First-principles data

compound; space group; functional; remark; total magnetic moment [μB per formula unit]
orthorhombic Cu2BaO4; Cmmm; HSE06+D3; -; 0.00
cubic Ni2TiMg3; Fd-3m; r2SCAN meta-GGA; -; 0.00
tetragonal ZnMgSi2As4; I-4; r2SCAN meta-GGA; -; 0.00
tetragonal Rh4Cr; I4/m; r2SCAN meta-GGA; -; 1.76
Co4N; Pm-3m; DFT (PBE); -; 6.38
trigonal CdI; P-3m1; r²SCAN+D4; -; 0.00
Mg13Cu15Be5; P3m1; r2SCAN meta-GGA; -; 0.00
KY7Mo8F48; P-1; r²SCAN+U; the magnetic order is undecided; 22.00
triclinic Mn3V4KO12; P1; r2SCAN meta-GGA; another spin order may be lower; 18.0
RbCrTe2O8; P-3; LC-ωPBE; another spin order may be lower; 3.0
cubic Pd2ScLi; Fm-3m; r2SCAN meta-GGA; -; 0.00
Cu3TeF8; C222; DFT-LDA; "doubtful: the smearing may have much effect on the result; another spin order may be lower"; 0.78